## SnGeSe2 (space group P21/c), temperature: 300
derived from AMSET without the carriers' screening of phonons (r2SCAN's bands fitted to HSE06's, with spin-orbit coupling), and from the phonons' Boltzmann equation (r2SCAN+rVV10) results
figure of merit zT at 600 K and optimal electron doping, with κ_l scaled from its 300 K value: 1.44

## Cd2SeS (space group Pna21), temperature: 300
derived from AMSET without the carriers' screening of phonons (r2SCAN's bands fitted to HSE06's, with spin-orbit coupling), and from the phonons' Boltzmann equation (r2SCAN) results
figure of merit zT at 600 K and optimal electron doping, with κ_l scaled from its 300 K value: 0.072

## Na2ZrS3 (space group C2/m)
derived from AMSET without the carriers' screening of phonons (r2SCAN's bands fitted to HSE06's, with spin-orbit coupling), and from the phonons' Boltzmann equation (r2SCAN+rVV10) results
figure of merit zT at 600 K and optimal electron doping, with κ_l scaled from its 300 K value: 0.173